Calculated properties

When Tl₃ZrSb₃S₈ (R-3m) is calculated with r2SCAN+rVV10, the B/G is 1.68, the longitudinal wave speed cL is 3.78 km/s, the speed of sound (transverse waves) is 2.18 km/s, the mean sound velocity vm is 2.42 km/s, the T_Debye is 242 K and the minimal lattice thermal conductivity (k_min) is 0.51 W/(m·K). When Zn₁₁GeMo₁₂O₄₈ (C2) is calculated with r2SCANh, the calculated energy gap including spin-orbit interaction is 1.11 eV, the mass density is 5.82 g/cm^3 and the energy relative to the most stable decomposition products is 23 meV/atom. When CrMn2Ir3 (Amm2) is calculated with MACE-MPA-0 (machine-learned potential), the Hill-averaged shear modulus GH is 132.6 GPa, the Young's modulus (Voigt–Reuss–Hill average) is 323.0 GPa, the Voigt-Reuss-Hill Poisson ratio ν_VRH is 0.218, the polycrystalline longitudinal elastic wave velocity vl is 4.871 km/s, the isotropic aggregate VS is 2.926 km/s and the Debye temperature from elastic wave velocities is 407.8 K. We ran r2SCAN on CsNdP₄O₁₂ (P2₁) and found that its Raman shift Δν̃ of the most intense peak is 1183 1/cm, its percentage of the total Raman spectral area in the strongest line is 19, its Raman scattering efficiency of the most intense mode is 34 ×10⁻⁹ per cm per sr, its total Raman scattering efficiency S is 180 ×10⁻⁹ per cm per sr and its average electronic dielectric constant is 2.44. We ran r2SCAN shifted to the HSE06 gap on BaIn₂HfF₈ (P2/m) and found that its E_onset (direct absorption, α = 1/μm) is 3.81 eV, its calculated absorption onset relative to the band gap is 0.77 eV, its E_onset (direct absorption, α = 10/μm) is 3.99 eV, its direct-transition absorption coefficient α(589 nm) is 0.00 per μm and its photovoltaic efficiency limit of a 0.5 μm film from direct optical transitions is 0.5 %. We ran r2SCAN+rVV10 with HSE06 band edges on a vacancy on the Sb sublattice in GeSb₂Te₄ (R3m) (lattice site 3a (0 0 0.24), growth environment most favourable for its incorporation) (remark: Its formation energy is below zero at every Fermi level, so either the crystal takes up this defect in bulk, or a competing phase that would limit it isn't listed) and found that its formation energy in the 0 charge state with the Fermi level at the valence band maximum is -0.71 eV, its formation energy in the -1 charge state with the Fermi level at the valence band maximum is -0.71 eV, its formation energy in the -2 charge state with the Fermi level at the valence band maximum is -0.71 eV and its formation energy in the -3 charge state with the Fermi level at the valence band maximum is -0.70 eV. We ran r2SCAN+U on Li2FeCl4 (Imma) and found that its average volume per atom is 20 Å^3/atom. When Cu₂HgGeTe₂Se₂ (C2) is calculated with r2SCAN + SOC (remark: The undoped crystal's own electrons and holes change the coefficient by 10 μV/K or more up to 10¹⁹ per cm³ at 300 K, up to 10²⁰ at 600 K and up to 10²⁰ at 900 K, and the second set's often at heavier doping and lower temperature too. Those values, of which some even have their sign reversed, hang on the overlap, and on giving electrons and holes the same relaxation time. r2SCAN can close a real gap. HSE06 gives these bands a gap of 0.34 eV), the Seebeck coefficient S (undoped, DOS scattering, 300 K) is -91 uV/K, the Seebeck coefficient S (undoped, DOS scattering, 600 K) is -93 uV/K and the Seebeck coefficient S (undoped, DOS scattering, 900 K) is -88 uV/K. When anti-CdI2-type Ta₂C is calculated with HSEsol, the elastic stiffness constant C33 is 562.8 GPa, the elastic stiffness constant C44 is 150.1 GPa, the Voigt-Reuss-Hill Poisson ratio ν_VRH is 0.269, the polycrystalline longitudinal elastic wave velocity vl is 5.729 km/s, the isotropic aggregate VS is 3.221 km/s and the Debye temperature from elastic wave velocities is 447.9 K. When Co₃(C₂O₄)(SeO₃)₂ (C2/m) (at a temperature of 600 K) is calculated with r2SCAN+U, the median phonon group velocity (heat-carrying modes, minimum-κ direction) is 1.6 km/s and the median lifetime of heat-carrying phonons along the direction of lowest thermal conductivity is 2.9 ps. When ordered Mg₇In₀.₅Al₀.₅ (P4/mmm) is calculated with r2SCAN, the perceptual lightness L* is 96, the CIE a* is 0.00, the b* value is 0.00 and the chroma in the CIE L*a*b* colour space is 0.00. When C₄H₁₀CdCl₄F₆N₂ (C2/c) is calculated with r2SCAN+rVV10, the in-plane conduction-band effective mass is 0.58 m0, the electron density-of-states effective mass is 1.3 m0, the conduction band effective density of states Nc at 300 K is 3.8e+19 cm^-3, the energy offset of the second conduction band from the first is 1.93 eV, the hole eff. mass is 3.2 m0 and the hole mass mh along the layers is 2.1 m0. We ran HSE06 + SOC on the GaAs₁₋ₓSbₓ (x = 0.625)/GaAs₁₋ₓSbₓ (x = 0.4375) heterojunction, coherently strained to (001)-oriented InP and found that its conduction band step from the first layer to the second layer is -0.108 eV, its valence band step from the second layer to the first layer is 0.151 eV, its calculated band gap Eg of the first layer is 0.648 eV and its calculated band gap Eg of the second layer is 0.690 eV. When Ta2Mo4C3N3 (Imm2) is calculated with r2SCAN, the incompressibility is 364 GPa. We ran r2SCAN with HSE06 band edges on a native S interstitial in Sc₂S₃ (C2/m) (at the chemical potential limit most favorable to the defect) and found that its formation energy with the Fermi level at midgap is 1.30 eV. When MgGa₅ (P-62m) is calculated with r2SCAN, the ⟨q_Bader⟩(Mg) is 1.54 e and the ⟨q_Bader⟩(Ga) is -0.31 e.